Calculated properties

Crystal	Space group	Method	Magnetic moment [μB per formula unit]
Li2TeS3	P2_1/c, monoclinic	r2SCAN+rVV10	0.00